First-principles data

According to r²SCAN+rVV10, I4/mmm WSi2(101) on R-3m B6O(10-11) has a smallest cross-interface atomic separation of 2.06 angstrom and an interfacial dipole shift of -0.28 eV.

According to r²SCAN+rVV10, the cubic GaP (100)/cubic AlP (100) interface, coincidence cell 2 has a min. cross-interface atomic distance of 2.36 angstrom and a potential step due to the interface dipole of 0.00 eV.

According to r²SCAN+rVV10, Cmcm ZrSi2(010) on F-43m SiGe(110) has a smallest cross-interface atomic separation of 2.53 angstrom.

At the r²SCAN+rVV10 level, the cubic AcH2 (111)/SiO2 (110) (I-42d) interface shows a smallest cross-interface atomic separation of 1.51 angstrom.